{"formula": "monoclinic Al2Pt8Rh", "sg": "C2/m", "xc": "r2SCAN", "nearest neighbours (Pt–Al) [Å]": 2.59, "nearest neighbours (Rh–Pt) [Å]": 2.67}
{"formula": "orthorhombic AgPd2Zr", "sg": "Pmmn", "xc": "r2SCAN", "nearest neighbours (Pd–Ag) [Å]": 2.81, "nearest neighbours (Zr–Pd) [Å]": 2.83}
{"formula": "tetragonal La2AsSe", "sg": "I4_1/amd", "xc": "r2SCAN+rVV10", "nearest neighbours (La–As) [Å]": 3.02, "nearest neighbours (La–Se) [Å]": 3.06}
{"formula": "PaGeMoO6", "sg": "P-31c", "xc": "r2SCAN+U", "nearest neighbours (Ge–O) [Å]": 1.91, "nearest neighbours (Mo–O) [Å]": 2.17, "nearest neighbours (Pa–O) [Å]": 2.18}
{"formula": "hexagonal plutonium diboride", "sg": "P6/mmm", "xc": "r2SCAN", "nearest neighbours (B–B) [Å]": 1.84, "nearest neighbours (Pu–B) [Å]": 2.73}
{"formula": "rhombohedral Zn3Ca4", "sg": "R-3m", "xc": "r2SCAN", "nearest neighbours (Ca–Zn) [Å]": 3.08}
{"formula": "tetragonal CeCm(PO4)2", "sg": "I-4m2", "xc": "r2SCAN+U", "nearest neighbours (P–O) [Å]": 1.54, "nearest neighbours (Cm–O) [Å]": 2.42, "nearest neighbours (Ce–O) [Å]": 2.43}
{"formula": "orthorhombic C6H10O2S", "sg": "Pnma", "xc": "r2SCAN+rVV10", "nearest neighbours (C–H) [Å]": 1.08, "nearest neighbours (C–C) [Å]": 1.34, "nearest neighbours (O–S) [Å]": 1.45}
{"formula": "tetragonal Ir9TaSc2", "sg": "P4/mmm", "xc": "r2SCAN", "nearest neighbours (Ir–Ir) [Å]": 2.73, "nearest neighbours (Ta–Ir) [Å]": 2.73, "nearest neighbours (Sc–Ir) [Å]": 2.77}
{"formula": "C16H39NaO6Si3", "sg": "R3", "xc": "r2SCAN+rVV10", "nearest neighbours (H–C) [Å]": 1.09, "nearest neighbours (C–O) [Å]": 1.41, "nearest neighbours (Si–O) [Å]": 1.71, "nearest neighbours (Si–C) [Å]": 1.79, "nearest neighbours (Na–O) [Å]": 2.37}
{"formula": "trigonal HfAg2F8", "sg": "P-3m1", "xc": "r2SCAN", "nearest neighbours (Hf–F) [Å]": 2.00, "nearest neighbours (Ag–F) [Å]": 2.08}
{"formula": "cubic Nb3YBa4O12", "sg": "Im-3m", "xc": "r2SCAN", "nearest neighbours (Nb–O) [Å]": 1.97, "nearest neighbours (Y–O) [Å]": 2.20, "nearest neighbours (Ba–O) [Å]": 2.95}
{"formula": "monoclinic PaGaIn2Br8", "sg": "P2/m", "xc": "r2SCAN+rVV10", "nearest neighbours (Pa–Br) [Å]": 2.69, "nearest neighbours (In–Br) [Å]": 2.94, "nearest neighbours (Ga–Br) [Å]": 3.03}
{"formula": "tetragonal AlNi4Fe3", "sg": "I4/mmm", "xc": "r2SCAN", "nearest neighbours (Fe–Ni) [Å]": 2.49, "nearest neighbours (Ni–Al) [Å]": 2.49}
{"formula": "triclinic Ca3Sr2Ba4", "sg": "P-1", "xc": "r2SCAN", "nearest neighbours (Ca–Ca) [Å]": 4.15, "nearest neighbours (Ba–Ca) [Å]": 4.18, "nearest neighbours (Sr–Ca) [Å]": 4.18, "nearest neighbours (Ba–Sr) [Å]": 4.20, "nearest neighbours (Ba–Ba) [Å]": 4.23}
{"formula": "tetragonal Ga2InY5", "sg": "I4/mcm", "xc": "r2SCAN", "nearest neighbours (Ga–Ga) [Å]": 2.71, "nearest neighbours (Y–Ga) [Å]": 3.07, "nearest neighbours (Y–In) [Å]": 3.28}